{"compound": "double perovskite Sr2NiReO6", "method": "r2SCAN+U", "unit-cell volume [Å³]": 243.6, "number of formula units Z": 2}